Simulation summary

| compound | space group | theory | result |
|---|---|---|---|
| AlGa₃Sb₄ | P4̄3m, No. 215 | r²SCAN+rVV10 | gallium phonon band centre 163 1/cm; aluminum phonon band centre 283 1/cm; antimony phonon band centre 128 1/cm |
| Sr2BiNiO6 | I4/m | r²SCAN+U | mean phonon frequency 285 1/cm; Debye temperature Θ_D based on the mean phonon frequency ⟨ω⟩ 547 K; maximum phonon gap 40 1/cm; zero-point vibrational energy 53.0 meV atom⁻¹; gravimetric heat capacity at constant volume (298 K) 0.386 J/g·K |